1. NbAl5 (space group Cm): SevenNet-l3i5 (machine-learned potential) unit cell volume (12 atoms) 196.8 Å³
2. tetragonal Zn2Rh4HfSi (space group P4/mmm): MACE-MPA-0 (machine-learned potential) unit cell volume 113.9 Å³, number of formula units Z 1